Computed values

Q: What does r2SCAN with HSE06 band edges give for C_O in rhombohedral Y6MoO12 (R-3) (Wyck. 18f, x/a = 0.03, y/b = 0.22, z/c = 0.4) (remark: further charges may be stable)?
A: The transition level above valence band (+4/+3) is 2.38 eV and the transition level below conduction band (+4/+3) is 1.27 eV.